Computed values

## ZrS2 in #11
r²SCAN shifted to the HSE06 gap results
zero-frequency electronic refractive index: 2.99
ε_inf: 8.96
RI at 589 nm: 3.51
optical anisotropy Δn in the long-wavelength limit: 0.231
optical anisotropy Δn (589 nm): 0.527
photon energy at which the direct absorption coefficient reaches 1 μm⁻¹: 2.21 eV
experiment: ZrS2 (P-3m1): refractive index 1.74 (along c), electronic permittivity 9.23 (in the basal plane, infrared reflectivity)